DFT results

rigid-ion Morse (force field) run on SrLi2O2 (I41/amd) finished: lowest ω_opt(Γ) (< 0 if imaginary) = -134.8 cm^-1
PET-OMat-S (machine-learned potential) run on Sr2Cd3O5 (Immm), on the lattice of Sr2Zn3O5 finished: lowest ω_opt(Γ) (< 0 if imaginary) = -208.4 cm^-1
MACE-MPA-0 (machine-learned potential) run on Sc2Rh6B (Fm-3m) finished: lowest ω_opt(Γ) (< 0 if imaginary) = 103.8 cm^-1
DFT-r2SCAN run on Ni2AuSn2 (P3m1), at 6 GPa finished: lowest ω_opt(Γ) (< 0 if imaginary) = 74.12 cm^-1
DFT-PBEsol run on NbMoGe4 (C2/m) finished: lowest ω_opt(Γ) (< 0 if imaginary) = 147.2 cm^-1
vdW-DF-cx run on Ir3Li (P4/mmm) finished: lowest ω_opt(Γ) (< 0 if imaginary) = 107.5 cm^-1
DFT-r2SCAN run on double perovskite Ba2ScNbO6 (Fm-3m) finished: lowest ω_opt(Γ) (< 0 if imaginary) = 109.8 cm^-1, mean electronic dielectric constant ε∞ = 4.757, directionally averaged long-wavelength refractive index = 2.181, signed birefringence (nε − nω) = 0.000
DFT-r2SCAN run on α-PbBiVO5, at 10 GPa finished: lowest ω_opt(Γ) (< 0 if imaginary) = 53.64 cm^-1, mean electronic dielectric constant ε∞ = 5.616, directionally averaged long-wavelength refractive index = 2.370